Within r2SCAN0, Hf3K2O8 in P2_1/m is found to have a mean atomic volume of 14.7 Å3/atom.

Sr2CaLaIr in P4/mmm was studied in PET-MAD-S 1.6 (machine-learned potential), where its mean atomic volume equals 39.7 Å3/atom.

Al3Pt2 in P6_3/mmc (at 3 GPa) was studied in r2SCAN-L, where its mean atomic volume equals 16.7 Å3/atom.

Sr3In3Sn in C2/m was studied in r²SCAN, where its mean atomic volume equals 33.6 Å3/atom.